Simulation summary

crystal, space group, system, method, remark, result, measured
monoclinic LiTlSrCl4, "P21/m, no. 11", -, DFT-HSE06, -, calculated band gap 5.44 eV, -
monoclinic Ga3AlN4, "Cm, no. 8", -, DFT-r2SCAN, -, average longitudinal optical (LO) phonon energy 96 meV, -
tetragonal Hf5Al11, "P4mm, no. 99", -, DFT-r2SCAN, -, resistivity–mean free path product along the worst axis 63.3 ×10⁻¹⁶ Ω m², -
monoclinic Ba2LaAl2Sb4, "C2/m, no. 12", -, r2SCAN+rVV10, -, number of 5s electrons per antimony atom in filled states 1.6; EF-referenced center of mass of the occupied Sb 5s partial DOS -9.81 eV; number of 5p electrons per antimony atom in filled states 4.0; EF-referenced center of mass of the occupied Sb 5p partial DOS -3.06 eV, -
Nb2V2Cr6CoNi, P2/m, -, HSEsol, -, V/N 12.2 Å3/atom, -
tetragonal Sc3MgRu2, "P4/mmm, no. 123", -, DFT-r2SCAN, -, C11 189 GPa; C12 60.6 GPa; C13 53.8 GPa; C33 97.0 GPa; C44 44.6 GPa; C66 33.4 GPa, -
cubic Ca4MgNi3H12, "Im-3m, no. 229", -, DFT-r2SCAN, -, density ρ 3.35 g/cc; E_compound − E_competing phases 97 meV per atom; cohesive energy 3.03 eV per atom; electronic density of states at the Fermi level N(EF) 0.16 per eV per atom, -
monoclinic MoO2(NO3)2, "P21/c, no. 14", -, r2SCAN+rVV10, -, principal component of the electric field gradient at the molybdenum site 16.7 ×10²¹ V/m²; ηQ(Mo) 0.61; size of the Mo NMR quadrupolar coupling CQ 8.86 MHz; highest ν_NQR(Mo) 2.50 MHz, -
monoclinic Bi2Te3, "C2/m, no. 12", "Te antisite on the Bi site, site 4i at 0.23 0 0.69, in the growth that favours it most", r2SCAN+rVV10 with HSE06 band edges, -, "formation energy (charge +1, Fermi level at VBM) 0.06 eV; formation energy (charge 0, Fermi level at VBM) 0.59 eV; formation energy (charge -1, Fermi level at VBM) 1.15 eV", -
cubic CuZnCr4Se8, "F-43m, no. 216", -, PBEsol+DMFT at 600 K with a fixed double counting, -, magnetic-ion share of the DMFT DOS at the gap edge where that share is smaller (0 if gapless or if a wide band sets the gap) 0.00 %, -
tetragonal BaMgBiF, "P4/nmm, no. 129", -, r2SCAN+rVV10, -, density ρ 6.12 g/cc; E_compound − E_competing phases -26 meV per atom; cohesive energy 3.99 eV per atom, -
"hexagonal gallium nitride (11-20)/cubic gallium phosphide (110) heterostructure, coincidence cell 2", -, -, r2SCAN+rVV10 with HSE06 band edges, -, valence band discontinuity ΔEv (positive if higher in GaN) -1.19 eV; conduction band discontinuity ΔEc (positive if higher in GaN) -0.207 eV, -
tetragonal Ni4PtZn5, "P4/mmm, no. 123", -, DFT-r2SCAN, -, Ni 3d contribution to N(EF) in states per eV per Ni atom 0.34; Pt 5d contribution to N(EF) in states per eV per Pt atom 0.14; Zn 3d contribution to N(EF) in states per eV per Zn atom 0.009, -
orthorhombic ScZr3, "Pmm2, no. 25", -, DFT-r2SCAN, -, imaginary part of the interband dielectric function at 0.5 eV 64; imaginary part of the interband dielectric function at 0.75 eV 57; imaginary part of the interband dielectric function at 1 eV 42; imaginary part of the interband dielectric function at 1.25 eV 36; imaginary part of the interband dielectric function at 1.5 eV 28; imaginary part of the interband dielectric function at 2 eV 27, -
bcc molybdenum(100) on a cubic lithium chloride (100) substrate, -, -, r2SCAN+rVV10, this method failed a lab check: work of separation, ideal work of separation (W_sep) 0.692 J/m^2, -
orthorhombic Am2Pd2Zn, "Immm, no. 71", -, DFT-r2SCAN, -, ωp 3.89 eV; rms Fermi velocity ⟨v_F²⟩^(1/2) 4.54 ×10⁵ m/s; product of resistivity and mean free path 17.5 ×10⁻¹⁶ Ω m²; lowest Drude plasma frequency 3.21 eV; largest intraband plasma frequency 4.60 eV; resistivity–mean free path product along the best axis 13.8 ×10⁻¹⁶ Ω m², -
SrPdAuGa2, P4/nmm, -, DFT-r2SCAN, -, number of 4p electrons per gallium atom in filled states 2.4; EF-referenced center of mass of the occupied Ga 4p partial DOS -2.89 eV, -
wurtzite AlN, P63mc, Ge on Al's site next to a vacancy of N, DFT-HSE06, -, (2-/0) charge transition level above the VBM 4.72 eV; (2-/0) charge transition level below the CBM 0.88 eV, -
CrAs, Pnma, -, DFT (LDA), in its own antiferromagnetic order, net magnetization 0.00 μB/atom, "CrAs (zincblende, F-43m): saturation moment per atom = 1.5 μB (film, 300 K, epitaxial on GaAs(001), field in plane, SQUID magnetometry)"
cubic Co2GaGe, "Fm-3m, no. 225", +4.5% biaxial strain in the (001) plane, DFT (LDA), without LO-TO splitting, top zone-centre optical mode 230 cm^-1, -
rhombohedral Zn4SeS3, "R3m, no. 160", "S vacancy, site 3a at 0 0 0.56", r2SCAN with HSE06 band edges, further charges may be stable, "PL FWHM (300 K, hole capture, initial charge +1) 0.56 eV", -
chalcopyrite silver aluminum telluride (103) on an orthorhombic ruthenium diarsenide (001) substrate, -, -, r2SCAN+rVV10, -, ideal work of separation (W_sep) 1.18 J/m^2; shortest film–substrate distance 2.39 Å; potential step due to the interface dipole 0.46 eV, -
tetragonal zirconium silicon selenide (001) on a 1T'-MoTe2(001) substrate, -, -, r2SCAN+rVV10, -, ideal work of separation (W_sep) 0.29 J/m^2; shortest film–substrate distance 3.53 Å; interfacial contact potential 0.20 eV, -
scheelite-type KIO4, -, "K vacancy, in equilibrium with the phases into which the crystal would decompose", r2SCAN with HSE06 band edges, further charges may be stable, defect formation energy at mid-gap 2.05 eV, -